Simulation summary

With HSE06+BSE, we obtain for GeO (germanous oxide) [P4/nmm] a median optical excitation energy of 4.959 eV.